Simulation summary

r²SCANh run on TlCdO2Br (space group P21/m) finished: total magnetic moment per formula unit = 0.00 μB
r²SCAN+rVV10 run on RbGdSi(CN2)4 (space group I-4) (remark: the magnetic order is undecided) finished: total spin moment = 7.00 μB per formula unit
r²SCAN+rVV10 run on TlTaCl6 (space group R-3) finished: magnetic moment = 0.00 μB per formula unit
rVV10 run on L12-ordered Fe3Pt finished: net magnetic moment = 8.4 μB per formula unit
r2SCAN run on GaTiN (space group P4/mmm) finished: total spin moment per formula unit = 0.00 μB
r2SCAN run on BaSi2 (space group P6/mmm) finished: net magnetic moment = 0.00 μB/formula unit
rMS-RPBEl run on Np2O2IBr (space group Imma) (remark: another spin order may be lower) finished: magnetic moment per formula unit = 8.00 μB
r2SCAN run on TiNiPd2 (space group P4/mmm) finished: net magnetic moment = 0.00 μB per formula unit
PBEsol run on Ru3NiCo3 (space group R3m) (remark: another spin order may be lower) finished: total spin moment = 3.76 μB per formula unit
r²SCAN+rVV10 run on Ba(BrO3)2·H2O (space group C2/c) finished: magnetic moment = 0.00 μB/formula unit
PBE run on Ti6RhIr (space group R-3) finished: net magnetic moment per f.u. = 0.00 μB
r²SCAN+rVV10 run on TlAgB2Se4 (space group P2/m) finished: magnetic moment per formula unit = 0.00 μB
HSE06+D3 run on SrGeOTeSe (space group P212121) finished: net magnetic moment = 0.00 μB/formula unit
r2SCAN run on CePa2Pu3N6 (space group C2/m) finished: total moment μ_tot = 15.42 μB per formula unit
r2SCAN run on BaMg2Pb2 (space group P4/nmm) finished: total spin moment = 0.00 μB/formula unit
PBEsol run on PdCo2NiGe2 (space group P3m1) finished: total spin moment = 0.37 μB/formula unit
r2SCAN run on YMg4Cu (space group Cmmm) finished: net magnetic moment = 0.00 μB per formula unit
r2SCAN run on Ti(SeO3)2 (space group P21/c) finished: total magnetic moment per formula unit = 0.00 μB
r2SCAN run on Cu2SbTe2 (space group R-3m) finished: total magnetic moment = 0.00 μB/formula unit
PBE+U run on Cs2Ti4Cr2O13 (space group C2/m) (remark: another spin order may be lower) finished: magnetic moment per formula unit = 4.0 μB
r2SCAN run on CdZn4Te5 (space group I-4m2) finished: total spin moment = 0.00 μB per formula unit
r2SCAN run on Ti6Ru6OsAl (space group C2/m) finished: magnetic moment per formula unit = 0.00 μB
BEEF-vdW run on LaFeO3 (space group Imma) (remark: other calculations of this phase find no net moment) finished: magnetic moment per formula unit = 3.61 μB
r2SCAN run on Li7Ge2 (space group P-3m1) finished: magnetic moment per formula unit = 0.00 μB
r2SCAN run on CaLa2NiO6 (space group P21/c) finished: magnetic moment per formula unit = 0.00 μB
AM05+U run on CuCoRhF6 (space group P312) (remark: another spin order may be lower) finished: magnetic moment = 3.00 μB/formula unit
r2SCAN run on ZnZr6N3 (space group P21/m) finished: magnetic moment = 0.00 μB per formula unit
OFR2 run on Co2NiCu (space group I-4m2) (remark: another spin order may be lower) finished: magnetic moment = 4.04 μB/formula unit
r²SCAN+rVV10 run on RbRe3Br10 (space group C2/m) finished: magnetic moment = 0.00 μB/formula unit
r2SCAN run on Ni2PdZn2 (space group I4/mmm) finished: magnetic moment = 0.00 μB per formula unit
r2SCAN run on PbO2 (space group I41/amd) finished: magnetic moment = 0.00 μB per formula unit
PBE+U run on Cs3RbCr2O5 (space group Cm) (remark: another spin order may be lower) finished: magnetic moment = 6.00 μB/formula unit